Simulation summary

Calculations on trigonal Y₃Pt₉GaB₂ (P3̄m1) with r²SCAN yield a states at the Fermi level per eV per atom of its element (Y 4d) of 0.14, a states at the Fermi level per eV per atom of its element (Pt 5d) of 0.085, a states at the Fermi level per eV per atom of its element (Ga 4s) of 0.025, a states at the Fermi level per eV per atom of its element (Ga 4p) of 0.13 and a states at the Fermi level per eV per atom of its element (B 2p) of 0.15.
Calculations on orthorhombic Cu₉Ta₁₆O₄₈ (Fmmm) with r²SCAN+U yield a states at the Fermi level per eV per atom of its element (Cu 3d) of 0.92, a states at the Fermi level per eV per atom of its element (Ta 5d) of 0.13 and a states at the Fermi level per eV per atom of its element (O 2p) of 0.048.
With r²SCAN, we obtain for trigonal Nb₇S₈ (P3m1) a states at the Fermi level per eV per atom of its element (Nb 4d) of 0.95 and a states at the Fermi level per eV per atom of its element (S 3p) of 0.15.
With r²SCAN, we obtain for tetragonal Sr₂Pt₄SnAs₃ (P4̄m2) a states at the Fermi level per eV per atom of its element (Sr 4d) of 0.42, a states at the Fermi level per eV per atom of its element (Pt 5d) of 0.51, a states at the Fermi level per eV per atom of its element (Sn 5s) of 0.14, a states at the Fermi level per eV per atom of its element (Sn 5p) of 0.46, a states at the Fermi level per eV per atom of its element (As 4s) of 0.096 and a states at the Fermi level per eV per atom of its element (As 4p) of 0.56.
Calculations on monoclinic MgAg₅Ga₆ (C2/m) with r²SCAN yield a states at the Fermi level per eV per atom of its element (Ag 4d) of 0.060, a states at the Fermi level per eV per atom of its element (Ga 4s) of 0.10 and a states at the Fermi level per eV per atom of its element (Ga 4p) of 0.35.
With r²SCAN, we obtain for monoclinic HfTiPd₄ (C2/m) a states at the Fermi level per eV per atom of its element (Hf 5d) of 0.68, a states at the Fermi level per eV per atom of its element (Ti 3d) of 0.97 and a states at the Fermi level per eV per atom of its element (Pd 4d) of 0.13.
Calculations on Ba2SrAg3Bi4 (P-4m2) with r²SCAN+rVV10 yield a states at the Fermi level per eV per atom of its element (Ba 5d) of 0.12, a states at the Fermi level per eV per atom of its element (Sr 4d) of 0.037, a states at the Fermi level per eV per atom of its element (Ag 4d) of 0.033, a states at the Fermi level per eV per atom of its element (Bi 6s) of 0.019 and a states at the Fermi level per eV per atom of its element (Bi 6p) of 0.22.
With r²SCAN, we obtain for tetragonal Y₂Ni₄CuSb₃ (P4̄m2) a states at the Fermi level per eV per atom of its element (Y 4d) of 0.69, a states at the Fermi level per eV per atom of its element (Ni 3d) of 0.53, a states at the Fermi level per eV per atom of its element (Cu 3d) of 0.13, a states at the Fermi level per eV per atom of its element (Sb 5s) of 0.018 and a states at the Fermi level per eV per atom of its element (Sb 5p) of 0.27.